At the DFT-r2SCAN level, Cd2SnBi3 (C2/m) shows a conventional cell volume (Z = 4) of 898.8 Å³. At the DFT-r2SCAN level, orthorhombic B4AlSbP2As2 (Imm2) shows a conventional cell volume of 300.2 Å³ and a number of formula units Z of 2. According to HSE06+D3, RbIO3 (R3m) has a conventional cell volume (hexagonal axes, 15 atoms) of 268.9 Å³ and a volume per atom of 17.93 Å³. According to DFT-r2SCAN, monoclinic NiKF5 (P21) has a conventional cell volume (14 atoms) of 184.5 Å³ and a volume per atom of 13.18 Å³. According to SOGGA, Au2InZn3 (P-4m2) has a conventional cell volume of 113.6 Å³, a number of formula units Z of 1 and a volume per atom of 18.93 Å³. At the DFT-PBEsol level, orthorhombic MoW2S3O6 (Cmmm) shows a conventional cell volume (24 atoms) of 436.3 Å³. According to MS2, tetragonal La5Si3 (I4/mcm) has a conventional cell volume of 874.6 Å³, a number of atoms in the cell of 32 and a volume per atom of 27.33 Å³. According to DFT-r2SCAN, trigonal Sm2BaSe3 (P-3m1) has a conventional cell volume (6 atoms) of 185.6 Å³. At the MACE-MPA-0 (machine-learned potential) level, Sr2LaNbO6 (P4/mmm) shows a conventional cell volume of 165.3 Å³, a number of formula units Z of 1 and a volume per atom of 16.53 Å³. At the MACE-MPA-0 (machine-learned potential) level, rhombohedral Sb4SiSe7S (R3m) shows a conventional cell volume (hexagonal axes, Z = 3) of 1174 Å³. At the DFT-PBEsol level, Y3ZrN4 (Cmmm) shows a conventional cell volume (16 atoms) of 216.2 Å³. At the PBEsol+D3 level, orthorhombic Bi2Sr3BaO (Immm) shows a conventional cell volume of 444.5 Å³ and a number of atoms in the cell of 14. At the DFT-PBEsol level, trigonal ordered ZnSe0.5Te0.5 (P3m1) shows a conventional cell volume (4 atoms) of 100.4 Å³. According to DFT-r2SCAN, Li2O (Fm-3m) has a conventional cell volume (12 atoms) of 95.64 Å³. According to DFT-PBEsol, 3C-elemental silver has a conventional cell volume (4 atoms) of 66.49 Å³. At the PET-OMAD-S (machine-learned potential) level, orthorhombic silicon (Pbam) shows a conventional cell volume (16 atoms) of 332.8 Å³ and a volume per atom of 20.80 Å³. At the r2SCAN+SOC level, tetragonal Rh2KP2 (I4/mmm) shows a conventional cell volume (10 atoms) of 199.7 Å³ and a volume per atom of 19.97 Å³. At the DFT-PBEsol level, rhombohedral Bi2LiK2RbCs2 (R3m) shows a conventional cell volume (hexagonal axes) of 1006 Å³ and a number of formula units Z of 3. According to DFT-r2SCAN, hexagonal niobium diboride has a conventional cell volume of 27.70 Å³ and a number of atoms in the cell of 3. At the r2SCAN+D3 level, HgCr2S4 (Fd-3m) (remark: D3 may have made this false) shows a conventional cell volume of 1072 Å³ and a number of atoms in the cell of 56. At the DFT-PBEsol level, W2CoPt4Cu (P4/mmm) shows a conventional cell volume of 113.3 Å³, a number of formula units Z of 1 and a volume per atom of 14.16 Å³. At the r2SCAN+U level, rhombohedral gadolinium nickelate (R-3c) shows a conventional cell volume (hexagonal axes) of 321.3 Å³ and a number of atoms in the cell of 30. At the PET-MAD-S 1.6 (machine-learned potential) level, hexagonal AuScSi (P-6m2) shows a conventional cell volume of 106.3 Å³, a number of formula units Z of 2 and a volume per atom of 17.72 Å³. At the DFT-r2SCAN level, Ti (P63/mmc) shows a conventional cell volume of 69.76 Å³ and a number of atoms in the cell of 4. At the DFT-PBEsol level, tetragonal ZnPbSSe (P4/mmm) shows a conventional cell volume (Z = 1) of 89.25 Å³. According to PET-MAD-S 1.6+D3(BJ) (machine-learned potential), trigonal ordered In0.5Ga0.5Sb (P3m1) has a conventional cell volume of 125.8 Å³ and a number of atoms in the cell of 4. At the DFT-PBEsol level, TiNb5CrWC4 (Pm) shows a conventional cell volume of 154.6 Å³, a number of atoms in the cell of 12 and a volume per atom of 12.88 Å³. At the r2SCAN+rVV10 level, trigonal Hf2TeS3 (P-3m1) shows a conventional cell volume of 300.1 Å³, a number of formula units Z of 2 and a volume per atom of 25.01 Å³. According to DFT-r2SCAN, tetragonal NiBaSi3 (I4mm) has a conventional cell volume of 185.0 Å³ and a number of atoms in the cell of 10. According to PET-OMAD-S (machine-learned potential), tetragonal AgHf2 (I4/mmm) has a conventional cell volume (6 atoms) of 119.7 Å³. According to PET-MAD-S 1.6 (machine-learned potential), tetragonal TlYTe2 (I4/mcm) has a conventional cell volume of 579.2 Å³, a number of formula units Z of 4 and a volume per atom of 36.20 Å³. According to DFT (LDA), rhombohedral As2S2Te (R3m) has a conventional cell volume (hexagonal axes) of 320.9 Å³ and a number of formula units Z of 3.